Simulation summary

With r2SCAN meta-GGA, we obtain for Ti-site Sc (Sc$_\text{Ti}$) in glassy O$_{66.67}$Ti$_{33.33}$ (site-mean value, ε$_F$ = 0 at VBM, reference phases: scandium (hcp), titanium (ω)) (remark: the same calculation in HSE06 failed its lab check; a learned potential made the glass) a defect formation energy (q = 0) of 1.28 eV and a defect formation energy (q = -1) of 1.77 eV.
Calculations on O vacancy in amorphous InGaZnO4 (mean over sites, Fermi level at the valence band's top, against O2 molecules) with HSE06 hybrid DFT (remark: this method failed its lab check; a learned potential made the glass; only 2 of 12 sites gave a value; the carrier often lies away from the defect) yield a defect formation energy (q = -2) of 10.47 eV.
Calculations on Ta on Hf's site in amorphous HfAl2O5 (mean over sites, Fermi level at the valence band's top, against bcc Ta and hcp Hf) with r2SCAN meta-GGA (remark: the same calculation in HSE06 failed its lab check; a learned potential made the glass) yield a defect formation energy (q = +1) of -0.26 eV, a defect formation energy (q = 0) of 3.24 eV and a defect formation energy (q = -1) of 7.27 eV.
Calculations on O-site H (H$_\text{O}$) in glassy O$_{60}$La$_{20}$Al$_{20}$ (mean across sites, Fermi energy at the valence band edge, with molecular H$_2$ and molecular O$_2$ as reference states) with r2SCAN meta-GGA (remark: the same calculation in HSE06 failed its lab check; a learned potential made the glass) yield a defect formation energy (q = +1) of 2.07 eV, a defect formation energy (q = 0) of 6.00 eV and a defect formation energy (q = -1) of 9.77 eV.
With HSE06 hybrid DFT, we obtain for a F interstitial (F$_\text{i}$) in glassy Al$_{42.86}$O$_{42.86}$N$_{14.29}$ (mean of the individual site values, E$_F$ at the valence band top, Δμ = 0 relative to the F$_2$ molecule) (remark: this method failed its lab check in oxides; a learned potential made the glass; the carrier often lies away from the defect) a defect formation energy (q = 0) of -1.99 eV.
With r2SCAN meta-GGA, we obtain for La on Si's site in amorphous Si4O5N2 (mean over sites, Fermi level at the valence band's top, against double hcp La and Si) (remark: the same calculation in HSE06 failed its lab check in oxides; a learned potential made the glass) a defect formation energy (q = 0) of 1.78 eV and a defect formation energy (q = -1) of 2.66 eV.
With RPA+ on r2SCAN's orbitals, we obtain for the fluorine vacancy–interstitial pair in fluorite-type BaF$_2$ an unbound formation energy (fully charged constituents) of 1.89 eV.
Calculations on N-site F (F$_\text{N}$) in glassy N$_{57.14}$Si$_{42.86}$ (mean across sites, Fermi energy at the valence band edge, with molecular F$_2$ and molecular N$_2$ as reference states) with HSE06 hybrid DFT (remark: this method failed its lab check in oxides; a learned potential made the glass; a lower structure may be missing; the carrier often lies away from the defect) yield a defect formation energy (q = +1) of -1.21 eV and a defect formation energy (q = -1) of 2.29 eV.
With r2SCAN meta-GGA, we obtain for Zr-site Y (Y$_\text{Zr}$) in glassy O$_{63.64}$Zr$_{18.18}$Al$_{18.18}$ (site-mean value, ε$_F$ = 0 at VBM, reference phases: yttrium (hcp), zirconium (ω)) (remark: the same calculation in HSE06 failed its lab check; a learned potential made the glass) a defect formation energy (q = 0) of 2.13 eV and a defect formation energy (q = -1) of 2.37 eV.
With r2SCAN meta-GGA, we obtain for Si-site Cd (Cd$_\text{Si}$) in glassy O$_{66.67}$Si$_{33.33}$ (site-averaged, E$_F$ at VBM, referenced to hcp Cd and elemental Si) (remark: the same calculation in HSE06 failed its lab check; a learned potential made the glass) a defect formation energy (q = 0) of 9.46 eV, a defect formation energy (q = -1) of 11.78 eV and a defect formation energy (q = -2) of 14.97 eV.
Calculations on interstitial O (O$_\text{i}$) in glassy O$_{66.67}$Hf$_{33.33}$ (mean of the individual site values, E$_F$ at the valence band top, Δμ = 0 relative to the O$_2$ molecule) with r2SCAN meta-GGA (remark: the same calculation in HSE06 failed its lab check; a learned potential made the glass) yield a defect formation energy (q = +1) of 0.41 eV, a defect formation energy (q = 0) of 0.67 eV, a defect formation energy (q = -1) of 1.86 eV and a defect formation energy (q = -2) of 2.67 eV.
Calculations on a neutral F monovacancy (V$_\text{F}$) in rock-salt LiF (q=0, unpaired electrons: 1) with CCSD(T) embedded in RPA+ (remark: not checked against measurements) yield an E$_f$ (μ = 1/2 E(F$_2$), free molecule) of 7.78 eV.